DFT results

When Zn2Sn2As3N (C2) is calculated with DFT (r2SCAN), the energy above the convex hull is 92 meV/atom, the cohesion energy is 2.98 eV atom⁻¹, the density of states at the Fermi energy is 0.002 per eV per atom, the band value of the electronic specific heat coefficient is 0.040 mJ/(mol K²), the mass per unit volume is 5.81 g/cm^3 and the formation energy with SOC is -0.125 eV atom⁻¹.

When NaLaCo4P4 (P4/mmm) is calculated with DFT (r2SCAN), the energy above the convex hull is 8 meV/atom, the cohesion energy is 4.51 eV atom⁻¹, the density of states at the Fermi energy is 0.52 per eV per atom, the band value of the electronic specific heat coefficient is 12.3 mJ/(mol K²) and the mass per unit volume is 5.91 g/cm^3.

We ran DFT (r2SCAN) on InPt₂MgLi₄ (P4̄m2) and found that its energy above the convex hull is 6 meV/atom, its cohesion energy is 3.31 eV atom⁻¹, its density of states at the Fermi energy is 0.31 per eV per atom, its band value of the electronic specific heat coefficient is 5.92 mJ/(mol K²), its mass per unit volume is 7.45 g/cm^3 and its formation energy with SOC is -0.565 eV atom⁻¹.

When Ga₄Ag₈Y (I4/mmm) is calculated with DFT (r2SCAN), the energy above the convex hull is 49 meV/atom, the cohesion energy is 3.10 eV atom⁻¹, the density of states at the Fermi energy is 0.31 per eV per atom, the band value of the electronic specific heat coefficient is 9.6 mJ/(mol K²) and the mass per unit volume is 8.93 g/cm^3.